r²SCAN with HSE06 band edges predicts that Cl on S's site in NaS2 in I-42d (site 16e at 0.03 0.25 0.3, in the growth that favours it most) (remark: further charges may be stable) has a formation energy at the VBM for charge state 0 of 0.66 eV and a formation energy at the VBM for charge state -1 of 2.35 eV.
GFN1-xTB (tight binding) gives 4H hexagonal Ag (-2.4% strain applied along the [11-20] axis) a lowest zone-center optical phonon frequency (negative if imaginary) of 42.81 cm⁻¹.
r2SCAN predicts that RbK2AmV2O8 in P-3m1 has a net magnetization of 0.29 T.
r²SCAN+U predicts that Ce2Ta2O7Cl2 in C2/m has an average volume of cerium atoms by Bader partitioning of 17.0 Å^3, an average volume of tantalum atoms by Bader partitioning of 9.4 Å^3, an average volume of oxygen atoms by Bader partitioning of 13.0 Å^3 and an average volume of chlorine atoms by Bader partitioning of 25.1 Å^3.
r²SCAN+rVV10 gives glassy Si0.29B0.27Al0.25Ge0.19O1.74 (remark: a learned potential made the glass; this method failed its lab check; its conductivities tend to be low) a harmonic (Allen-Feldman) thermal conductivity at 100 K of 0.394 W m-1 K-1, a harmonic (Allen-Feldman) thermal conductivity at 150 K of 0.528 W m-1 K-1, a harmonic (Allen-Feldman) thermal conductivity at 200 K of 0.619 W m-1 K-1, a harmonic (Allen-Feldman) thermal conductivity at 250 K of 0.685 W m-1 K-1, a harmonic (Allen-Feldman) thermal conductivity at 400 K of 0.800 W m-1 K-1 and a harmonic (Allen-Feldman) thermal conductivity at 500 K of 0.841 W m-1 K-1.
r2SCAN predicts that GeSi7 in I-43m has a magnetization M of 0.00 Bohr magnetons per atom.
r2SCAN predicts that glassy Ge0.4Te0.34Se0.26 (remark: a learned potential made the glass) has a dielectric constant κ (static) of 20.658.
r2SCAN predicts that CeNF in R-3m (shear strain of +3.6% between the [1-100] and [0001] directions) has a calculated VBM–CBM gap of 1.13 eV.